At the HSE06+SOC level, p-type transport in alpha-O2Te (P4_12_12, No. 92) shows a thermoelectric power at 600 K and a carrier density of 1e+18 cm⁻³ of 788 μV K⁻¹, a thermoelectric power at 600 K and a carrier density of 1e+19 cm⁻³ of 589 μV K⁻¹, a thermoelectric power at 600 K and a carrier density of 1e+20 cm⁻³ of 391 μV K⁻¹ and a thermoelectric power at 600 K and a carrier density of 1e+21 cm⁻³ of 195 μV K⁻¹.
At the HSE06+SOC level, p-type transport in MgZnSe2 (magnesium zinc selenide) (Pmc2_1, No. 26) shows a thermoelectric power at 600 K and a carrier density of 1e+18 cm⁻³ of 640 μV K⁻¹, a thermoelectric power at 600 K and a carrier density of 1e+19 cm⁻³ of 442 μV K⁻¹, a thermoelectric power at 600 K and a carrier density of 1e+20 cm⁻³ of 250 μV K⁻¹ and a thermoelectric power at 600 K and a carrier density of 1e+21 cm⁻³ of 93 μV K⁻¹.
According to HSE06+SOC, electron transport in SeTeZn2 (P-4m2, No. 115) has a thermoelectric power at 600 K and a carrier density of 1e+18 cm⁻³ of -334 μV K⁻¹, a thermoelectric power at 600 K and a carrier density of 1e+19 cm⁻³ of -155 μV K⁻¹ and a thermoelectric power at 600 K and a carrier density of 1e+20 cm⁻³ of -54 μV K⁻¹.
At the HSE06+SOC level, electron transport in Pb2Ti3O8 (lead titanium oxide) (C2/m, No. 12) shows a thermoelectric power at 600 K and a carrier density of 1e+18 cm⁻³ of -651 μV K⁻¹, a thermoelectric power at 600 K and a carrier density of 1e+19 cm⁻³ of -454 μV K⁻¹, a thermoelectric power at 600 K and a carrier density of 1e+20 cm⁻³ of -264 μV K⁻¹ and a thermoelectric power at 600 K and a carrier density of 1e+21 cm⁻³ of -121 μV K⁻¹.
At the r²SCAN+SOC level, electron transport in YInF6 (yttrium indium fluoride) (Fm-3m, No. 225) shows a thermoelectric power at 600 K and a carrier density of 1e+18 cm⁻³ of -532 μV K⁻¹, a thermoelectric power at 600 K and a carrier density of 1e+19 cm⁻³ of -335 μV K⁻¹, a thermoelectric power at 600 K and a carrier density of 1e+20 cm⁻³ of -154 μV K⁻¹ and a thermoelectric power at 600 K and a carrier density of 1e+21 cm⁻³ of -43 μV K⁻¹.
At the HSE06+SOC level, electrons in C7H5NO5Sr (P-1) (remark: The electrons are so heavy that they may hop rather than move in bands, which the calculation assumes) shows a thermoelectric power at 600 K and a carrier density of 1e+18 cm⁻³ of -762 μV K⁻¹, a thermoelectric power at 600 K and a carrier density of 1e+19 cm⁻³ of -564 μV K⁻¹, a thermoelectric power at 600 K and a carrier density of 1e+20 cm⁻³ of -365 μV K⁻¹ and a thermoelectric power at 600 K and a carrier density of 1e+21 cm⁻³ of -162 μV K⁻¹.
According to HSE06+SOC, p-type transport in CsAu2F7 (cesium gold fluoride) (C2/c, No. 15) (remark: The holes are so heavy that they may hop rather than move in bands, which the calculation assumes) has a thermoelectric power at 600 K and a carrier density of 1e+18 cm⁻³ of 773 μV K⁻¹, a thermoelectric power at 600 K and a carrier density of 1e+19 cm⁻³ of 575 μV K⁻¹, a thermoelectric power at 600 K and a carrier density of 1e+20 cm⁻³ of 377 μV K⁻¹ and a thermoelectric power at 600 K and a carrier density of 1e+21 cm⁻³ of 180 μV K⁻¹.
At the r²SCAN+SOC level, electron transport in KLi2As (potassium lithium arsenide) (Pmmn, No. 59) shows a thermoelectric power at 600 K and a carrier density of 1e+18 cm⁻³ of -424 μV K⁻¹, a thermoelectric power at 600 K and a carrier density of 1e+19 cm⁻³ of -233 μV K⁻¹ and a thermoelectric power at 600 K and a carrier density of 1e+20 cm⁻³ of -85 μV K⁻¹.
According to HSE06+SOC, electron transport in Lu2WO6 (lutetium tungsten oxide) (P2/c, No. 13) (remark: The electrons are so heavy that they may hop rather than move in bands, which the calculation assumes) has a thermoelectric power at 600 K and a carrier density of 1e+18 cm⁻³ of -778 μV K⁻¹, a thermoelectric power at 600 K and a carrier density of 1e+19 cm⁻³ of -579 μV K⁻¹, a thermoelectric power at 600 K and a carrier density of 1e+20 cm⁻³ of -381 μV K⁻¹ and a thermoelectric power at 600 K and a carrier density of 1e+21 cm⁻³ of -187 μV K⁻¹.
According to HSE06+SOC, p-type transport in Al2Se3 (aluminum selenide) (Cc, No. 9) has a thermoelectric power at 600 K and a carrier density of 1e+18 cm⁻³ of 689 μV K⁻¹, a thermoelectric power at 600 K and a carrier density of 1e+19 cm⁻³ of 491 μV K⁻¹, a thermoelectric power at 600 K and a carrier density of 1e+20 cm⁻³ of 295 μV K⁻¹ and a thermoelectric power at 600 K and a carrier density of 1e+21 cm⁻³ of 113 μV K⁻¹.
According to r²SCAN+SOC, electron transport in S3SeSr4 (P4/mmm, No. 123) has a thermoelectric power at 600 K and a carrier density of 1e+18 cm⁻³ of -585 μV K⁻¹, a thermoelectric power at 600 K and a carrier density of 1e+19 cm⁻³ of -388 μV K⁻¹, a thermoelectric power at 600 K and a carrier density of 1e+20 cm⁻³ of -198 μV K⁻¹ and a thermoelectric power at 600 K and a carrier density of 1e+21 cm⁻³ of -57 μV K⁻¹.
According to HSE06+SOC, electron transport in AgGa5Te8 (silver gallium telluride) (C2, No. 5) has a thermoelectric power at 600 K and a carrier density of 1e+18 cm⁻³ of -390 μV K⁻¹, a thermoelectric power at 600 K and a carrier density of 1e+19 cm⁻³ of -216 μV K⁻¹ and a thermoelectric power at 600 K and a carrier density of 1e+20 cm⁻³ of -97 μV K⁻¹.